First-principles data

When RbCo(SeO4)2 [P-1, No. 2] is calculated with r2SCAN+U, the cell volume (Z = 1) is 183.7 Å³ and the volume per atom is 15.31 Å³. When Sr2ZnIn3 [Pmm2] is calculated with r2SCAN, the cell volume (Z = 1) is 174.4 Å³. We ran r2SCAN on Zr2NiCu3Al2 [P3m1, No. 156] and found that its cell volume is 120.5 Å³ and its number of atoms in the cell is 8. We ran HSE06 on AgAlSn [F-43m, No. 216] and found that its cell volume is 264.1 Å³ and its number of formula units Z is 4. When Rb2TaMnF6 [Fm-3m] is calculated with HSE06, the cell volume is 646.4 Å³ and the number of formula units Z is 4. We ran HSE06 on MoBO3 [R-3c] and found that its cell volume (hexagonal axes) is 298.8 Å³, its number of atoms in the cell is 30 and its volume per atom is 9.960 Å³. When K2NaGaI4 [P2/m, No. 10] is calculated with r2SCAN, the cell volume is 317.9 Å³ and the number of atoms in the cell is 8. When Ta2Fe3Co [P6_3/mmc, No. 194] is calculated with r2SCAN, the cell volume is 160.1 Å³ and the number of atoms in the cell is 12. When Sr2TiFeO6 [Fm-3m, No. 225] is calculated with r2SCAN, the cell volume is 464.3 Å³ and the number of formula units Z is 4. When Mg3ZrNi8 [R3m, No. 160] is calculated with r2SCAN, the cell volume (hexagonal axes) is 467.3 Å³ and the number of formula units Z is 3. We ran r2SCAN+U+rVV10 on BaFe2O3(OH)2·9H2O [P-1] and found that its cell volume (Z = 2) is 632.7 Å³. When CsNiI3 [P63/mmc] is calculated with r2SCAN, the cell volume (Z = 2) is 385.3 Å³.